hybrid DFT (HSE06) predicts that ThCoBr [P-3m1] has a maximum absolute local magnetic moment on Co (atomic-sphere integration) of 1.39 μ_B.
hybrid DFT (HSE06) predicts that NiLaPoO₆ [C2] has a maximum absolute local magnetic moment on Ni (atomic-sphere integration) of 0.89 μ_B.